r2SCAN run on orthorhombic Mg2Zn3Ga3 in #47 finished: unit cell volume = 132.6 Å³, number of formula units Z = 1
optB88-vdW run on rhombohedral IrCu in #166 finished: unit cell volume (hexagonal axes, 6 atoms) = 81.21 Å³
HSE06+D3 run on tetragonal EuIrGe3 in #107 finished: unit cell volume (Z = 2) = 188.8 Å³
r2SCAN+D4 run on AlTiTe3Cl in Pm finished: unit cell volume (Z = 2) = 367.7 Å³
r2SCAN run on WP in I41md finished: unit cell volume = 590.0 Å³, number of atoms in the cell = 40
r2SCAN run on CuAgZnSiTe4 in I-4 finished: unit cell volume = 451.4 Å³, number of formula units Z = 2, volume per atom = 28.21 Å³
PBE run on monoclinic ordered Sc0.8In0.2N in #12 finished: unit cell volume = 235.9 Å³, number of atoms in the cell = 20, volume per atom = 11.79 Å³
r2SCAN+rVV10 run on monoclinic BiSbO3 in #9 finished: unit cell volume = 332.0 Å³, number of atoms in the cell = 20